Calculated properties

Compound; Symmetry; Theory; Result
MnTi3Sb2(PO4)6; P1, no. 1; HSE06; "largest unsigned sphere-projected magnetic moment among manganese sites 4.13 Bohr magnetons; largest unsigned sphere-projected magnetic moment among titanium sites 0.72 Bohr magnetons"
NaCoFeF6; P-31c; HSE06; "largest unsigned sphere-projected magnetic moment among iron sites 4.13 Bohr magnetons; largest unsigned sphere-projected magnetic moment among cobalt sites 2.66 Bohr magnetons; largest unsigned sphere-projected magnetic moment among fluorine sites 0.12 Bohr magnetons"
W3O8; Cmmm, no. 65; HSE06; largest unsigned sphere-projected magnetic moment among tungsten sites 0.45 Bohr magnetons
Mn2SnF6; P-31m, no. 162; HSE06; largest unsigned sphere-projected magnetic moment among manganese sites 4.28 Bohr magnetons